hybrid DFT (HSE06) predicts that rhombohedral Na3HgF6 (sodium mercury fluoride) in R3, rhombohedral has a volume of the unit cell (hexagonal axes, Z = 3) of 440.3 Å³.

r²SCAN+D3(BJ) gives 1T-PtTe2 a conventional cell volume (Z = 1) of 74.19 Å³ and a volume per atom of 24.73 Å³.

DFT-PBEsol predicts that tetragonal CeYAu4In2 intermetallic in P4/mmm, tetragonal has a conventional cell volume of 167.2 Å³, a number of atoms in the cell of 8 and a volume per atom of 20.91 Å³.

DFT-PBEsol predicts that tetragonal Ti3Nb2Au intermetallic in P4/mmm, tetragonal has a unit cell volume of 99.86 Å³ and a number of atoms in the cell of 6.

r²SCAN+D3(BJ)-ATM predicts that tetragonal BaFNaTe in P4/nmm, tetragonal has a unit-cell volume of 217.3 Å³ and a number of atoms in the cell of 8.

SCAN gives Ta2W3Mo2 in R-3m a volume of the conventional unit cell (hexagonal axes, 21 atoms) of 335.4 Å³ and a volume per atom of 15.97 Å³.

hybrid DFT (HSE06) gives tetragonal CaNO2Ta in P4mm, tetragonal a unit-cell volume of 66.74 Å³ and a number of atoms in the cell of 5.

optPBE-vdW predicts that monoclinic W2Ru3Ni intermetallic in Cm, monoclinic has a unit cell volume of 172.4 Å³ and a number of atoms in the cell of 12.

optB88-vdW gives trigonal AsPb2SbTe5 in P3m1, trigonal a conventional cell volume (Z = 1) of 303.6 Å³ and a volume per atom of 33.73 Å³.

PET-OMat-S (machine-learned potential) gives monoclinic TiVO4 (titanium vanadium oxide) in Pc, monoclinic a cell volume (12 atoms) of 126.6 Å³.

DFT (r2SCAN) gives monoclinic MgHfZn11 intermetallic in C2/m, monoclinic a volume of the conventional unit cell (26 atoms) of 389.2 Å³.

DFT (r2SCAN) predicts that orthorhombic HfNbPt2Ge2 (hafnium niobium platinum germanide) in Pmn21, orthorhombic has a cell volume (12 atoms) of 196.1 Å³.

DFT (r2SCAN) gives orthorhombic LaAg7Zn5 intermetallic in Imm2, orthorhombic a cell volume (Z = 2) of 454.0 Å³ and a volume per atom of 17.46 Å³.

optB88-vdW predicts that hcp Pd in P63/mmc has a unit cell volume (2 atoms) of 30.65 Å³ and a volume per atom of 15.32 Å³.

r²SCAN+D4 predicts that monoclinic AgB2CuS2Se2 in C2, monoclinic has a unit-cell volume of 261.3 Å³, a number of formula units Z of 2 and a volume per atom of 16.33 Å³.

DFT (r2SCAN) predicts that monoclinic ZnAl2ZrN4 (zinc aluminum zirconium nitride) in Pc, monoclinic has a cell volume V (Z = 2) of 190.6 Å³.

DFT (r2SCAN) gives trigonal HfNbMo2N4 (hafnium niobium molybdenum nitride) in P-3m1, trigonal a conventional cell volume (Z = 2) of 168.9 Å³ and a volume per atom of 10.56 Å³.

MACE-MPA-0 (machine-learned potential) gives Ti3P-type Nb3Si a unit cell volume of 547.3 Å³, a number of atoms in the cell of 32 and a volume per atom of 17.10 Å³.

DFT-PBE gives tetragonal Cu2KMo2N4Na in P-42m, tetragonal a cell volume of 160.4 Å³ and a number of formula units Z of 1.

DFT-PBEsol gives Hf4RhCu in Cmmm a volume of the conventional unit cell of 216.7 Å³ and a number of atoms in the cell of 12.

DFT-PBEsol predicts that trigonal Pd2CuAl3 intermetallic in P-3m1, trigonal has a volume of the unit cell of 82.28 Å³, a number of atoms in the cell of 6 and a volume per atom of 13.71 Å³.

DFT (r2SCAN) predicts that orthorhombic Y3Al4 intermetallic in Immm, orthorhombic has a unit-cell volume (Z = 2) of 322.7 Å³.

r²SCAN+rVV10 predicts that hexagonal Se3TeW2 in P63/mmc, hexagonal has a unit-cell volume of 528.5 Å³ and a number of formula units Z of 4.

rVV10 predicts that orthorhombic MoNbS4 (molybdenum niobium sulfide) in Pmmn, orthorhombic has a volume of the conventional unit cell of 231.8 Å³ and a number of formula units Z of 2.